formula & space group & functional & result \\
\hline
Cd3ZnO4 & P-43m & vdW-DF3-opt1 & volume of the conventional unit cell 120.7 Å³; number of formula units Z 1; volume per atom 15.09 Å³ \\
CaY4ON4 & #87 & r²SCAN & volume of the conventional unit cell (Z = 2) 291.4 Å³ \\
La2MoWN6 & #6 & LDA & volume of the conventional unit cell 124.8 Å³; number of formula units Z 1; volume per atom 12.48 Å³ \\
K2TeO3 & #150 & r²SCAN & volume of the conventional unit cell 242.9 Å³; number of formula units Z 2 \\
TaPt2Ni & #139 & HSE06 & volume of the conventional unit cell (Z = 2) 114.9 Å³; volume per atom 14.37 Å³ \\
TiNbO4 & P-4m2 & SevenNet-l3i5 (machine-learned potential) & volume of the conventional unit cell 63.59 Å³; number of atoms in the cell 6 \\
Rb2Li2SnO4 & #12 & optB88-vdW & volume of the conventional unit cell 254.9 Å³; number of atoms in the cell 18 \\
Pt6SiGe3 & #12 & PBEsol & volume of the conventional unit cell (20 atoms) 312.9 Å³ \\
MnS & #166 & PBEsol & volume of the conventional unit cell (hexagonal axes, Z = 3) 95.71 Å³ \\
ScS & #194 & PBE & volume of the conventional unit cell 72.36 Å³; number of atoms in the cell 4; volume per atom 18.09 Å³ \\
In3PAsSb & #44 & r²SCAN & volume of the conventional unit cell 355.8 Å³; number of atoms in the cell 12 \\
Sc3Zr3MnSb2 & #189 & PBEsol & volume of the conventional unit cell (9 atoms) 190.0 Å³ \\